First-principles data

formula	symmetry	functional	static birefringence Δn (IPA)	n(0) (IPA)
monoclinic Cu₂SiS₃	Cc, No. 9	r²SCAN+rVV10 with independent particles and HSE06's gap, at long wavelengths	0.034	2.69
Cs₂SBr₄	P4/mmm, No. 123	r²SCAN+rVV10 with independent particles and HSE06's gap, at long wavelengths	0.473	1.94